| crystal | symmetry | theory | remark | result |
|---|---|---|---|---|
| HfGa2 | I41/amd | r2SCAN + SOC | The undoped crystal's own electrons and holes change the coefficient by 10 μV/K or more up to 10²¹ per cm³ at 300 K, up to 10²¹ at 600 K and up to 10²¹ at 900 K, and the second set's often at heavier doping and lower temperature too. Those values hang on the overlap, and on giving electrons and holes the same relaxation time. HSE06 gives these bands no gap | intrinsic electrical conductivity divided by the relaxation time at 300 K 330 ×10¹⁸ per Ω m s; intrinsic electrical conductivity divided by the relaxation time at 600 K 330 ×10¹⁸ per Ω m s; intrinsic electrical conductivity divided by the relaxation time at 900 K 330 ×10¹⁸ per Ω m s |
| Bi2Se2S | Immm | r2SCAN + SOC | The undoped crystal's own electrons and holes change the coefficient by 10 μV/K or more up to 10¹⁹ per cm³ at 300 K, up to 10²⁰ at 600 K and up to 10²⁰ at 900 K, and the second set's often at heavier doping and lower temperature too. Those values, of which some even have their sign reversed, hang on the gap, and on giving electrons and holes the same relaxation time. r2SCAN usually makes a gap too narrow. HSE06 gives these bands a gap of 0.10 eV | intrinsic electrical conductivity in the c direction divided by the relaxation time at 300 K 0.18 ×10¹⁸ per Ω m s; intrinsic electrical conductivity in the c direction divided by the relaxation time at 600 K 0.95 ×10¹⁸ per Ω m s; intrinsic electrical conductivity in the c direction divided by the relaxation time at 900 K 2.5 ×10¹⁸ per Ω m s |
| HgZn3S4 | Pmn21 | r2SCAN + SOC | - | relaxation-time-normalized electrical conductivity of the undoped crystal parallel to the a axis at 900 K 0.00010 ×10¹⁸ per Ω m s; undoped electrical conductivity over relaxation time along the b axis at 900 K 9.2e-05 ×10¹⁸ per Ω m s; intrinsic electrical conductivity in the c direction divided by the relaxation time at 900 K 0.00011 ×10¹⁸ per Ω m s |
| Se | C2221 | HSE06 + SOC | - | intrinsic electrical conductivity divided by the relaxation time at 900 K 5.4e-05 ×10¹⁸ per Ω m s |